First-principles data

## tetragonal Cl2O5Sc2Sr3 (space group I4/mmm, no. 139)
r2SCAN+rVV10 results
magnetic moment per formula unit: 0.00 μB

## hexagonal Be3CsF9Mn (space group P-6c2, no. 188)
PBE+U results
remark: another spin order may be lower
magnetic moment per formula unit: 5.00 μB

## tetragonal CoPt3 (space group P4/nmm, no. 129)
r²SCAN results
remark: another spin order may be lower
magnetic moment per formula unit: 2.80 μB

## monoclinic Mo2O6Sc (space group P21/c, no. 14)
HSE06 results
magnetic moment per formula unit: 0.00 μB

## Ni3Ge3Si4 (space group Im-3m)
GGA-PBE results
magnetic moment per formula unit: 0.00 μB

## orthorhombic AgB3Mg2 (space group Cmcm, no. 63)
r²SCAN results
magnetic moment per formula unit: 0.00 μB

## isoferroplatinum (FePt3)
r2SCAN+rVV10 results
remark: not the ground state
magnetic moment per formula unit: 4.71 μB

## cubic Ga8Mo2Ni3 (space group I-43d, no. 220)
r²SCAN results
magnetic moment per formula unit: 0.00 μB

## Ce2Co3P2N2 (space group P4/nmm)
r2SCAN+rVV10 results
remark: the magnetic order is undecided
magnetic moment per formula unit: 3.07 μB

## cubic F3In (space group Fd-3m, no. 227)
GGA-PBE results
magnetic moment per formula unit: 0.00 μB

## tetragonal FeLa2Mn3Si4 (space group P-4m2, no. 115)
r²SCAN results
magnetic moment per formula unit: 2.7 μB

## trigonal Cl6Pb2Sr (space group P31m, no. 157)
r2SCAN+rVV10 results
magnetic moment per formula unit: 0.00 μB

## EuSc2Te4 (space group P2/m)
r2SCAN+rVV10 results
magnetic moment per formula unit: 7.0 μB

## Fr2SnBi2 (space group C2/m)
r2SCAN+rVV10 results
magnetic moment per formula unit: 0.00 μB

## ReO3-type F3Sc
r²SCAN results
magnetic moment per formula unit: 0.00 μB

## cubic Al12Mo (space group Im-3, no. 204)
r²SCAN results
magnetic moment per formula unit: 0.00 μB

## trigonal Br6MnPo (space group P-31c, no. 163)
r2SCAN+U+rVV10 results
remark: the magnetic order is undecided
magnetic moment per formula unit: 0.00 μB

## α-Al2BaGe2
r²SCAN results
magnetic moment per formula unit: 0.00 μB

## triclinic MoO48Sr24W7 (space group P-1, no. 2)
r2SCANh results
magnetic moment per formula unit: 0.00 μB

## cubic BMgRu6Zr (space group F-43m, no. 216)
r²SCAN results
magnetic moment per formula unit: 1.49 μB

## orthorhombic CoMnNi5Pd (space group Pmm2, no. 25)
PW91 results
remark: another spin order may be lower
magnetic moment per formula unit: 8.67 μB

## hexagonal CoMn3Nb2 (space group P63/mmc, no. 194)
r²SCAN results
magnetic moment per formula unit: 0.00 μB

## Fe2Co3Ni (space group P4mm)
GGA-PBEsol results
remark: another spin order may be lower
magnetic moment per formula unit: 10.16 μB

## rhombohedral CaLa2O6Sn (space group R-3, no. 148)
HSE06 results
magnetic moment per formula unit: 0.00 μB